When orthorhombic ZrTi2Co (space group Cmcm) is calculated with DFT-r2SCAN, the convex hull distance ΔE_hull is 45 meV/atom, the cohesion energy is 5.10 eV atom⁻¹, the DOS(EF) is 0.90 per eV per atom, the γ_bare is 8.44 mJ/(mol K²) and the crystal density is 6.09 g/cm³.